With r²SCAN, we obtain for bodieite (Bi2(SO4)(TeO3)2) a valence-band separation Ev1 − Ev2 of 0.00 eV.

With r²SCAN, we obtain for Er(HSO4)3-II (remark: 4f levels left out) a ΔE_hull of 0.0 meV/atom and a ρ of 3.49 g cm⁻³.